At the r2SCAN+rVV10 level, NaPb2LaBr8 in P2/m, monoclinic shows a unit cell volume (Z = 1) of 421.8 Å³ and a volume per atom of 35.15 Å³. According to DFT (LDA), LaTi2PdAu in I4mm, tetragonal has a unit cell volume (Z = 2) of 203.2 Å³.